Simulation summary

- FeIr6V3 (P2_1/m): r2SCAN magnetisation 0.086 T, spin polarisation at Fermi level -14 %